Computed values

When zinc-blende BN (110) with a TiAl₃ (112) overlayer is calculated with r2SCAN+rVV10 with HSE06 band edges (remark: this method failed a lab check: a barrier's change between two metals on one substrate), the electron barrier is 2.82 eV and the hole barrier is 2.98 eV.

When Ag₄Au₄Sb in I4/mmm, no. 139 is calculated with DFT-r2SCAN, the colour CIELAB (L*) is 86, the colour CIELAB (a*) is 2, the colour CIELAB (b*) is 5 and the colour CIELAB (C*) is 5.

We ran DFT-r2SCAN on the (112̄0) rhombohedral barium metatitanate surface (terminated by a half layer of O over BaTiO) and found that its surface energy is 1.17 J/m².

We ran r2SCAN + SOC on ScHCl in R3̄m, no. 166 (remark: The undoped crystal's own electrons and holes change the coefficient by 10 μV/K or more up to 10²⁰ per cm³ at 300 K, up to 10²¹ at 600 K and up to 10²¹ at 900 K, and the second set's often at heavier doping and lower temperature too. Those values, of which some even have their sign reversed, hang on the overlap, and on giving electrons and holes the same relaxation time. r2SCAN can close a real gap. HSE06 gives these bands no gap) and found that its undoped carriers of each sign (300 K) is 6.9e+20 per cm³, its undoped carriers of each sign (600 K) is 7.4e+20 per cm³ and its undoped carriers of each sign (900 K) is 8.3e+20 per cm³.

We ran DFT (LDA) on trirutile MgBi₂O₆ (+1% biaxial strain in the (001) plane, other dimensions held) and found that its energy relative to the unstrained cell is 2.163 meV/atom and its mean in-plane stress, positive in tension is 2.659 GPa.

We ran r2SCAN + SOC on holes in ordered SrSe₀.₅S₀.₅ in R3̄m, no. 166 and found that its highest power factor over relaxation time (with a coefficient of at least 100 microvolt per K, 600 K) is 19 ×10¹⁰ W/(m K² s).

When FeCo₃Ni₄ in P4/mmm, no. 123 is calculated with DFT-r2SCAN, the largest atomic moment is 3.05 μB, the magnetisation is 1.52 T, the size of the spin polarisation at Fermi level is 52 % and the lead of parallel spins over the best other order is 62 meV per magnetic atom.

We ran r2SCAN0 on AgSbSiO₅ in C2/c, no. 15 (remark: without LO-TO splitting) and found that its highest zone-center phonon frequency is 1014 cm⁻¹.

When purple plague (gold dialuminide) is calculated with DFT-r2SCAN, the interband ε2 (3 eV) is 16 and the interband ε2 (5 eV) is 6.8.

We ran r2SCAN+rVV10 shifted to the HSE06 gap on Cs₄La₃NpS₈ in R3̄m, no. 166 and found that its calculated onset above band gap is 0.09 eV, its onset of direct absorption at 10 per μm is 4.05 eV, its direct absorption at 589 nm is 1.9 per μm and its efficiency of an ideal solar cell 0.5 μm thick by direct absorption is 21.3 %.

When LiBeBr₃ in P2₁/m, no. 11 is calculated with r2SCAN+rVV10, the nearest neighbours (Be–Br) is 2.14 Å and the nearest neighbours (Li–Br) is 2.53 Å.

We ran DFT-r2SCAN on Pd₂O₂F₃ in C2/c, no. 15 and found that its rms displacement at 298 K (F, a) is 0.103 Å, its rms displacement at 298 K (F, b) is 0.098 Å and its rms displacement at 298 K (F, c) is 0.102 Å.

When the (101̄1) TlSn₂Se₃ surface in P3̄m1, no. 164 is calculated with r2SCAN+rVV10, the surface energy is 0.37 J/m².

When Li5NBr2 in Immm is calculated with DFT-r2SCAN, the quadrupole coupling size (Br) is 19.3 MHz and the highest NQR line (Br) is 9.81 MHz.

When Cs3CoFe3O8 in Cc is calculated with DFT-HSE06, the calculated least direct gap is 2.82 eV, the density is 4.32 g/cm³ and the energy above competing phases is 10 meV/atom.

We ran r2SCAN+rVV10 on amorphous Ge₂Sb₂Se₅ (remark: a learned potential made the glass) and found that its electronic dielectric constant is 10.3 and its static dielectric constant is 21.8.

When Rb₅Tl₃O in Cmcm, no. 63 is calculated with r2SCAN shifted to the HSE06 gap, the refractive index at long wavelengths is 3.70, the electronic permittivity is 13.7, the refractive index at 589 nm is 2.25, the birefringence at long wavelengths is 0.973, the birefringence at 589 nm is 1.499 and the onset of direct absorption at 1 per μm is 0.80 eV.

When amorphous Sn53Zn47 oxide is calculated with r2SCAN+rVV10 (remark: a learned potential made the glass), the mean Born charge (O) is -2.06 e, the mean Born charge (Sn) is 4.00 e and the mean Born charge (Zn) is 2.20 e.

We ran r2SCAN shifted to the HSE06 gap on europous carbonate in Pnma, no. 62 and found that its refractive index at 589 nm (along a) is 1.79, its refractive index at 589 nm (along b) is 1.90 and its refractive index at 589 nm (along c) is 1.91.

When K₂RuO₂Cl₄ in I4/mmm, no. 139 is calculated with MACE-MPA-0 (machine-learned potential) (remark: without LO-TO splitting), the highest zone-center phonon frequency is 912 cm⁻¹.

We ran DFT-r2SCAN on the (0001) magnesium metaniobate surface in P3̄, no. 147 and found that its surface ionization energy is 8.74 eV.

We ran r2SCAN+rVV10 on amorphous IGO (In:Ga = 57:43) (remark: a learned potential made the glass) and found that its mean Born charge (Ga) is 2.97 e, its mean Born charge (In) is 3.25 e and its mean Born charge (O) is -2.08 e.

When a Cl-on-O substitution in wolframite indium orthotantalate (site 4g at 0.24 0.12 0.6) is calculated with r2SCAN with HSE06 band edges, the emission width at 300 K (hole capture at charge 0) is 0.67 eV.

When Y₂Sc₃N₅ in R3m, no. 160 is calculated with MACE-MPA-0 (machine-learned potential), the lowest optical phonon at the zone centre (negative if imaginary) is 49.51 cm⁻¹.

We ran TM on TaGeSb in P4/nmm, no. 129 and found that its formation energy is -0.35 eV per atom.

When Ba3Hf2ZrO9 in P-3m1 (at 300 K) is calculated with DFT-r2SCAN, the cubic forces at classical thermal displacements percent of harmonic is 14, the four phonon percent of heat carrying phonons scattering is 16 and the tunnelling percent of conductivity is 12.

We ran DFT-r2SCAN on ScZrN in P-6m2 (+1.5% biaxial strain in the (11-20) plane, other dimensions held) and found that its lowest optical phonon at the zone centre (negative if imaginary) is 42.05 cm⁻¹.

We ran r2SCAN+rVV10 on monoclinic germanium monoarsenide and found that its rms displacement at 298 K (Ge, a) is 0.121 Å, its rms displacement at 298 K (Ge, b) is 0.092 Å, its rms displacement at 298 K (Ge, c) is 0.108 Å, its rms displacement at 298 K (As, a) is 0.118 Å, its rms displacement at 298 K (As, b) is 0.097 Å and its rms displacement at 298 K (As, c) is 0.110 Å.

We ran r2SCAN+rVV10 and r2SCAN on ZrGeTe₃Se in Cmc2₁, no. 36 and found that its largest shear thickness coupling k2 is 2.4 %, its largest clamped film e31f is 0.23 C/m² and its largest harvesting figure is 0.38 GPa.

When holes in Ba₃In₄O₉ in R32, no. 155 is calculated with r2SCAN + SOC, the Seebeck coefficient at 300 K (doping 1e+18 per cm³) is 765 μV/K, the Seebeck coefficient at 300 K (doping 1e+19 per cm³) is 566 μV/K, the Seebeck coefficient at 300 K (doping 1e+20 per cm³) is 368 μV/K and the Seebeck coefficient at 300 K (doping 1e+21 per cm³) is 169 μV/K.

We ran r2SCAN+U on MnZr4(PO4)6 in R-3 and found that its isochoric specific heat at 298 K is 0.578 J/(g K).

When K₃CeNp₂Se₆ in C2/m, no. 12 is calculated with r2SCAN+rVV10, the volume is 30.6 Å³ per atom.